Calculated properties

Within DFT-LDA, Ca$_2$Zn$_{12}$Al$_5$ (R-3m) is found to have a cell volume V (hexagonal axes, Z = 3) of 886.4 Å³ and a volume per atom of 15.55 Å³. Ca$_3$SnI$_8$ (R-3m) was studied in r2SCAN+rVV10, where its unit cell volume (hexagonal axes) equals 1453 Å³ and its number of formula units Z equals 3. SrMg$_2$Rh (Cmcm) was studied in r²SCAN, where its unit-cell volume equals 391.7 Å³ and its number of formula units Z equals 4. Within SOGGA11, W$_2$GaC (R3m) is found to have a unit cell volume (hexagonal axes) of 162.8 Å³, a number of formula units Z of 3 and a volume per atom of 13.57 Å³. Nb2Ta2GeSi (P4mm) was studied in GGA-PBEsol, where its cell volume equals 99.72 Å³ and its number of formula units Z equals 1. Within r2SCAN+rVV10, GeI$_2$ (R-3m) is found to have a volume of the unit cell (hexagonal axes) of 321.5 Å³ and a number of atoms in the cell of 9. Within r²SCAN, SrPd5 (P6/mmm) is found to have a conventional cell volume (6 atoms) of 112.0 Å³. Ca$_2$AuIn (P4/mmm) was studied in r²SCAN, where its conventional cell volume equals 103.5 Å³ and its number of formula units Z equals 1.